DFT results

At the r2SCAN level, the 193Ir Mössbauer spectrum of FeRu2Ir3 (P21/m) shows a mean isomer shift against Ir metal of 0.69 mm/s.
At the r2SCAN level, iridium-193 Mössbauer spectra of orthorhombic V2MnIr3 (No. 65) shows a mean isomer shift against Ir metal of 1.10 mm/s.
At the r2SCAN level, iridium-193 Mössbauer spectra of tetragonal Y2Ir4ZnGa3 (No. 115) shows a mean isomer shift against Ir metal of 0.49 mm/s.
At the r2SCAN level, iridium-193 Mössbauer spectra of orthorhombic IrAlSi (No. 31) shows a mean isomer shift against Ir metal of 0.68 mm/s.
According to r2SCAN, iridium-193 Mössbauer spectra of orthorhombic Mn3FeIr4 (No. 47) has a mean isomer shift against Ir metal of 0.66 mm/s.
According to r2SCAN, the 193Ir Mössbauer spectrum of Y6NiIr5 (Cmmm) has a mean isomer shift against Ir metal of 1.56 mm/s.
At the r2SCAN level, iridium-193 Mössbauer spectra of tetragonal Ca2Ir3PtSn4 (No. 115) shows a mean isomer shift against Ir metal of -0.05 mm/s.
At the r2SCAN level, the 193Ir Mössbauer spectrum of La2RuIr3P4 (P-4m2) shows a mean isomer shift against Ir metal of 0.12 mm/s.
At the r2SCAN level, iridium-193 Mössbauer spectra of tetragonal Mn3RuIr12 (No. 123) shows a mean isomer shift against Ir metal of 0.43 mm/s.